Calculated properties

According to DFT (r2SCAN), monoclinic Ba$_2$In$_2$Sn$_3$ (space group C2/m) has a unit cell volume of 455.3 Å³, a number of formula units Z of 2 and a volume per atom of 32.52 Å³.
At the DFT (r2SCAN) level, tetragonal NaNbO$_3$ (space group P4mm) shows a volume of the conventional unit cell (Z = 1) of 62.25 Å³ and a volume per atom of 12.45 Å³.
According to r2SCAN+U, monoclinic MnCrTeO$_6$ (space group C2/c) has a unit-cell volume of 386.3 Å³ and a number of atoms in the cell of 36.
According to MACE-MPA-0 (machine-learned potential), tetragonal BiScO$_3$ (space group P4mm) has a cell volume of 76.40 Å³ and a number of formula units Z of 1.
According to HISS, La4Ru4SiGe3 (space group I4mm) has a unit cell volume of 527.7 Å³, a number of formula units Z of 2 and a volume per atom of 21.99 Å³.
According to r2SCAN+rVV10, tetragonal GaZr$_2$GeTe$_2$ (space group P$\bar{4}$m2) has a cell volume (Z = 1) of 129.2 Å³.
According to r2SCAN+D3, orthorhombic CsCeCdSe$_3$ (space group Cmcm) has a unit cell volume (24 atoms) of 793.0 Å³.
According to PET-MAD-S 1.6 (machine-learned potential), monoclinic Zn$_4$Cd$_2$Te$_5$Se (space group Cm) has a volume of the conventional unit cell of 710.2 Å³ and a number of formula units Z of 2.
According to PET-OMat-S (machine-learned potential), hexagonal MgCo$_6$Si$_6$ (space group P6/mmm) has a cell volume of 154.9 Å³, a number of formula units Z of 1 and a volume per atom of 11.92 Å³.
At the rMS-RPBEl level, monoclinic Mg$_6$IrRh$_2$Cu$_3$ (space group C2/m) shows a volume of the unit cell (24 atoms) of 364.2 Å³.
According to DFT (PBEsol), monoclinic Rh$_7$Ir$_3$ (space group C2/m) has a cell volume of 273.0 Å³ and a number of atoms in the cell of 20.
According to DFT (r2SCAN), SnGeSb4Se8 (space group Cm) has a unit-cell volume of 822.5 Å³ and a number of formula units Z of 2.
According to LAK, Ag has a cell volume of 77.22 Å³ and a number of atoms in the cell of 4.
According to DFT (r2SCAN), orthorhombic Y$_3$Ge$_2$S (space group Immm) has a cell volume (12 atoms) of 288.4 Å³.
According to DFT (r2SCAN), Ba4AsSe2F (space group P2/m) has a cell volume V of 276.4 Å³ and a number of atoms in the cell of 8.
According to DFT (r2SCAN), tetragonal Sr$_2$AlO$_3$H (space group I4mm) has a cell volume V of 181.0 Å³ and a number of formula units Z of 2.
At the HSEsol level, tetragonal Ag$_8$BiMg$_{16}$Ga$_7$Te$_{32}$ (space group I$\bar{4}$2m) shows a cell volume of 4076 Å³ and a number of atoms in the cell of 128.
At the LDA+U level, orthorhombic CaPbHf$_2$O$_6$ (space group Pmm2) shows a unit cell volume of 134.3 Å³ and a number of formula units Z of 1.
At the SevenNet-0 (machine-learned potential) level, trigonal B$_3$GaSb$_4$ (space group P3m1) shows a unit cell volume (8 atoms) of 164.0 Å³ and a volume per atom of 20.50 Å³.
At the DFT (PBEsol) level, cubic FeAs (space group Fm$\bar{3}$m) (remark: not the ground state) shows a conventional cell volume of 116.1 Å³ and a number of atoms in the cell of 8.
At the DFT (r2SCAN) level, rhombohedral YZrRe$_3$Os (space group R3m) shows a conventional cell volume (hexagonal axes, Z = 3) of 320.8 Å³.
According to DFT (PBEsol), orthorhombic Sc$_2$InAlN$_4$ (space group Cmmm) has a cell volume V of 173.2 Å³ and a number of atoms in the cell of 16.
According to PET-MAD-S 1.6 (machine-learned potential), Cs4SnPbCl12 (space group P4/mmm) has a unit cell volume of 579.3 Å³, a number of atoms in the cell of 18 and a volume per atom of 32.18 Å³.
According to DFT (PBEsol), trigonal Rh$_3$CuAl$_2$ (space group P3m1) has a cell volume V (6 atoms) of 80.38 Å³.